Computed values

- orthorhombic Pd$_{2}$ThLu in Amm2, no. 38: r²SCAN formation energy per atom -0.87 eV per atom